Calculated properties

We ran HSE06 on Y2PtNi (P4/mmm) and found that its heat of formation is -0.9 eV per atom. When the cesium silver bismuth fluoride Cs2AgBiF6 (Fm-3m) is calculated with r2SCAN, the heat of formation is -2.5 eV per atom. We ran r2SCAN on Hf3TlN (Pm-3m) and found that its heat of formation is -0.6 eV per atom. We ran r2SCAN on the cesium gold germanide Cs3AuGe4 (Pmmn) and found that its heat of formation is -0.3 eV per atom. When AcHCl2 (P21/m) is calculated with r2SCAN, the heat of formation is -2.1 eV per atom. We ran r2SCAN on CaCuAuGa2 intermetallic (I-4m2) and found that its heat of formation is -0.4 eV per atom. When Ca5Au4Ga (P4/mmm) is calculated with r2SCAN, the heat of formation is -0.7 eV per atom. We ran r2SCAN on Sn2SeS (Pmn21) and found that its heat of formation is -0.5 eV per atom.